DFT-r2SCAN gives the 193Ir Mössbauer spectrum of CoIrO6Sr2 [P-1] a mean isomer shift against Ir metal of 0.58 mm/s.
DFT-r2SCAN predicts that the 193Ir Mössbauer spectrum of Sc2MgIr5B2 [P4/mbm] has a mean isomer shift against Ir metal of 0.02 mm/s.
DFT-r2SCAN gives the 193Ir Mössbauer spectrum of Ir4Sc5Sn [P4/mmm] a mean isomer shift against Ir metal of 1.27 mm/s.
DFT-r2SCAN gives the 193Ir Mössbauer spectrum of La3Ir7Ge2 [R-3m] a mean isomer shift against Ir metal of 0.39 mm/s.
DFT-r2SCAN predicts that the 193Ir Mössbauer spectrum of CrIr6Mn [P-6m2] has a mean isomer shift against Ir metal of 0.49 mm/s.